Computed values

Au5 Ca1 Pd6 [Immm] / DFT-r2SCAN / average Bader volume of Ca 11.3 Å^3 / average Bader volume of Pd 16.3 Å^3 / average Bader volume of Au 18.4 Å^3
La3CuSiSe7 [P63], Cr on Cu's site / r²SCAN+rVV10 with HSE06 band edges / photoluminescence linewidth at 300 K for recombination of a conduction-band electron with the defect in charge state +2 0.38 eV
In2 Mn1 S3 Se1 [P1] / r²SCAN+rVV10 / F_vib(50 K) 33 meV/atom / F_vib(100 K) 29 meV/atom / F_vib(200 K) 8 meV/atom / F_vib(298 K) -22 meV/atom / F_vib(600 K) -158 meV/atom / F_vib(1000 K) -397 meV/atom
Co1 Ni2 Si1 [P4/mmm] / DFT-r2SCAN / maximum local spin magnetic moment μ_spin within a sphere 1.13 μB
Ti4CoC2 [Cmcm], (023) surface / DFT-r2SCAN / surface energy 2.34 J/m^2
La2Ta4Si3GeC2 [I4mm] / r²SCAN-L (remark: doubtful: it includes the strain energy of another functional's geometry) / mixing enthalpy with respect to P4/mmm LaTa2Si2C and P4/mmm LaTa2Ge2C -1.026 meV/atom
K2Se3 (potassium triselenide) [Cmc21], conduction electrons / r²SCAN+SOC (remark: The undoped crystal's own electrons and holes change the coefficient by 10 μV/K or more up to 10¹⁸ per cm³ at 900 K, and the second set's often at heavier doping and lower temperature too. Those values hang on the gap, and on giving electrons and holes the same relaxation time. r2SCAN usually makes a gap too narrow. HSE06 gives these bands a gap of 1.49 eV) / thermoelectric power (TEP) at 600 K with doping of 1e+18 per cubic centimetre -579 μV K⁻¹ / thermoelectric power (TEP) at 600 K with doping of 1e+19 per cubic centimetre -381 μV K⁻¹ / thermoelectric power (TEP) at 600 K with doping of 1e+20 per cubic centimetre -192 μV K⁻¹ / thermoelectric power (TEP) at 600 K with doping of 1e+21 per cubic centimetre -42 μV K⁻¹
Cu1 Rh1 Sc1 Zr1 [F-43m] / PBEsol+DMFT / highest long-lived on-site d-electron moment in the paramagnetic (PM) phase 0.035 μB / largest instantaneous d-shell moment m_inst 1.218 μB / quasiparticle mass enhancement 1.019
PtO2 [P63mc] / HSE06+D3 / formation energy per atom -0.36 eV per atom; vs measured: PtO2 (phase not stated): formation enthalpy -134 kJ/mol (298 K)
Hf2 Pd1 Ru1 Sb2 [I-42d], conduction electrons / r²SCAN+SOC (remark: The undoped crystal's own electrons and holes change the coefficient by 10 μV/K or more up to 10¹⁹ per cm³ at 900 K, and the second set's often at heavier doping and lower temperature too. Those values hang on the gap, and on giving electrons and holes the same relaxation time. HSE06 gives these bands a gap of 1.12 eV) / thermoelectric power (TEP) at 600 K with doping of 1e+18 per cubic centimetre -616 μV K⁻¹ / thermoelectric power (TEP) at 600 K with doping of 1e+19 per cubic centimetre -420 μV K⁻¹ / thermoelectric power (TEP) at 600 K with doping of 1e+20 per cubic centimetre -229 μV K⁻¹ / thermoelectric power (TEP) at 600 K with doping of 1e+21 per cubic centimetre -82 μV K⁻¹
Ir2 Ni1 Pt1 [I-4m2] / vdW-DF2 / mean Fermi speed 3.371 10⁵ m/s
Ba1 Li1 P1 [P63/mmc], hole carriers / r²SCAN+SOC / maximum S²σ/τ at 300 K 7.1 ×10¹⁰ W/(m K² s) / maximum S²σ/τ at 600 K 27 ×10¹⁰ W/(m K² s) / maximum S²σ/τ at 900 K 50 ×10¹⁰ W/(m K² s)